cubic gallium(III) arsenide, complex formed by a Se-on-As substitution and a Se-on-As substitution by HSE06 → net magnetic moment of the defect with charge +2 0 Bohr magnetons
cuprite dicopper oxide, complex formed by a N-on-O substitution and a N-on-O substitution by HSE06 (remark: another spin is within 0.1 eV) → net magnetic moment of the defect with charge +1 3 Bohr magnetons, net magnetic moment of the defect with charge 0 2 Bohr magnetons
monoclinic gallia, complex formed by an In-on-Ga substitution and an Al-on-Ga substitution by HSE06 → net magnetic moment of the defect with charge 0 0 Bohr magnetons
wurtzite aluminum nitride (P6₃mc, No. 186), complex formed by a C-on-N substitution and a Be-on-Al substitution by HSE06 (remark: Be_Al–C_N(+6) can rearrange into a lower defect; Be_Al–C_N(+6) may not be converged) → net magnetic moment of the defect with charge +6 0 Bohr magnetons
cubic scandium(III) oxide, complex formed by a missing Sc atom and a Mg-on-Sc substitution by HSE06 (remark: Mg_Sc–v_Sc(-4) may not be converged) → net magnetic moment of the defect with charge -4 0 Bohr magnetons
ordered Hf₀.₅Zr₀.₅O₂ (Pc, No. 7), complex formed by a Ga-on-Hf substitution and a Ga-on-Hf substitution, alloy with ordered site occupancy by HSE06 (remark: some electrons of Ga_Hf–Ga_Hf(-4) may be the host's own) → net magnetic moment of the defect with charge -4 0 Bohr magnetons
diamond cubic silicon (Fd3̄m, No. 227), interstitial F by HSE06 → net magnetic moment of the defect with charge +1 0 Bohr magnetons, net magnetic moment of the defect with charge -1 0 Bohr magnetons
monoclinic zirconium oxide, complex formed by a Si-on-Zr substitution and a Ga-on-Zr substitution by HSE06 (remark: a level of Ga_Zr–Si_Zr may be missing) → net magnetic moment of the defect with charge 0 1 Bohr magnetons, net magnetic moment of the defect with charge -1 0 Bohr magnetons
HfO₂ (hafnium dioxide) (Pca2₁, No. 29), complex formed by a missing O atom and a F-on-O substitution by HSE06 → net magnetic moment of the defect with charge +3 0 Bohr magnetons, net magnetic moment of the defect with charge +2 1 Bohr magnetons, net magnetic moment of the defect with charge +1 0 Bohr magnetons, net magnetic moment of the defect with charge 0 1 Bohr magnetons, net magnetic moment of the defect with charge -1 0 Bohr magnetons, net magnetic moment of the defect with charge -3 0 Bohr magnetons
rhombohedral lanthanum aluminum oxide (R3̄c, No. 167), complex formed by a missing Al atom and a F-on-O substitution by HSE06 (remark: the host may rearrange around F_O–v_Al(+1); a level of F_O–v_Al may be missing) → net magnetic moment of the defect with charge +1 1 Bohr magnetons
low quartz (silicon dioxide), complex formed by a Hf-on-Si substitution and an As-on-Si substitution by HSE06 → net magnetic moment of the defect with charge +1 0 Bohr magnetons
Si2N2O (Cmc21), Al on Si's site next to N on O's site by HSE06 → net magnetic moment of the defect with charge 0 2 Bohr magnetons, net magnetic moment of the defect with charge -1 1 Bohr magnetons, net magnetic moment of the defect with charge -2 0 Bohr magnetons
argutite (germanium oxide), complex formed by a missing Ge atom and an As-on-Ge substitution by HSE06 (remark: the host may rearrange around As_Ge–v_Ge(0); As_Ge–v_Ge can rearrange into a lower defect) → net magnetic moment of the defect with charge 0 1 Bohr magnetons
β-silicon nitride (P6₃/m, No. 176), complex formed by a Ti-on-Si substitution and a Si-on-N antisite by HSE06 (remark: some electrons of Si_N–Ti_Si(-4) may be the host's own; Si_N–Ti_Si(-4) may not be converged) → net magnetic moment of the defect with charge -4 1 Bohr magnetons
wurtzite gallium(III) nitride (P6₃mc, No. 186), complex formed by a missing Ga atom and a P-on-N substitution by HSE06 (remark: P_N–v_Ga(0) can rearrange into a lower defect; P_N–v_Ga can rearrange into a lower defect) → net magnetic moment of the defect with charge 0 1 Bohr magnetons
α-germanium, complex formed by interstitial F and a substitutional S atom by HSE06 → net magnetic moment of the defect with charge +1 0 Bohr magnetons, net magnetic moment of the defect with charge -1 0 Bohr magnetons
InGaZnO₄ (IGZO) (P2/m, No. 10), complex formed by interstitial H and interstitial F, alloy with ordered site occupancy by HSE06 (remark: F_i–H_i(+2) is lower with its parts further apart; the host may rearrange around F_i–H_i(+2)) → net magnetic moment of the defect with charge +2 2 Bohr magnetons
α-Al2O3 (R-3c), interstitial H next to interstitial O by HSE06 (remark: the host may rearrange around H_i–O_i(-3)) → net magnetic moment of the defect with charge -3 0 Bohr magnetons
zinc-blende ZnSe (F4̄3m, No. 216), Cl-on-Se substitution by HSE06 → net magnetic moment of the defect with charge +1 0 Bohr magnetons
ZrSiO₄ (zirconium orthosilicate) (I4₁/amd, No. 141), missing Si atom by HSE06 (remark: v_Si can rearrange into a lower defect) → net magnetic moment of the defect with charge -4 0 Bohr magnetons
hexagonal lanthanum(III) oxide, complex formed by an O interstitial and an Al-on-La substitution by HSE06 (remark: the host may rearrange around Al_La–O_i(+2)) → net magnetic moment of the defect with charge +2 0 Bohr magnetons
diamond (carbon), complex formed by a substitutional Si atom and a substitutional P atom by HSE06 (remark: the host may rearrange around P_C–Si_C(-3)) → net magnetic moment of the defect with charge -3 0 Bohr magnetons
anatase (titania), complex formed by a F-on-O substitution and a F-on-O substitution by HSE06 → net magnetic moment of the defect with charge +2 0 Bohr magnetons
ZnTe (zinc telluride) (F4̄3m, No. 216), N-on-Te substitution by HSE06 → net magnetic moment of the defect with charge -1 0 Bohr magnetons
cubic indium(III) phosphide (F4̄3m, No. 216), complex formed by a Si-on-In substitution and a P-on-In antisite by HSE06 → net magnetic moment of the defect with charge +3 0 Bohr magnetons, net magnetic moment of the defect with charge +2 1 Bohr magnetons, net magnetic moment of the defect with charge +1 0 Bohr magnetons
2H-tungsten diselenide (P6₃/mmc, No. 194), Nb-on-W substitution by HSE06 → net magnetic moment of the defect with charge -1 0 Bohr magnetons